compound  space group  theory  remark  result
rhombohedral Ge₃Hf₃N₈  R3  DFT-PBE  -  unit-cell volume (hexagonal axes, 42 atoms) 575.9 Å³
orthorhombic LaPdSi₂  Cmcm  DFT (r2SCAN)  -  unit-cell volume (Z = 4) 315.1 Å³
tetragonal LuCuSb₂  P4/nmm  DFT (r2SCAN)  -  unit-cell volume 176.0 Å³; number of formula units Z 2
orthorhombic WAu₃  Pmmm  EAM (force field)  doubtful: it relaxed to a cell whose proportions differ from the given one's by over 8%  unit-cell volume (4 atoms) 69.61 Å³
monoclinic Cs₄SnO₄  C2/c  DFT-PBE  -  unit-cell volume (36 atoms) 991.6 Å³; volume per atom 27.54 Å³
monoclinic sodium bismuth sulfide (NaBiS₂)  C2/m  DFT-PBEsol  -  unit-cell volume 187.6 Å³; number of formula units Z 2; volume per atom 23.46 Å³
hexagonal lithium antimonide  -  DFT (r2SCAN)  -  unit-cell volume 158.9 Å³; number of formula units Z 2
ScHf2B2  P4/mbm  DFT (r2SCAN)  -  unit-cell volume (Z = 2) 144.9 Å³
monoclinic InAl₃Sb₄  Cm  hybrid DFT (HSE06)  -  unit-cell volume 490.5 Å³; number of formula units Z 2
tetragonal ZnGa₂Se₂S₂  P4̄2m  DFT-PBEsol  -  unit-cell volume 304.7 Å³; number of formula units Z 2; volume per atom 21.76 Å³
InGa3PAs3  Pmm2  DFT-PBEsol  -  unit-cell volume (8 atoms) 186.0 Å³
trigonal Zn₃STe₂  P3m1  DFT (r2SCAN)  -  unit-cell volume (12 atoms) 306.1 Å³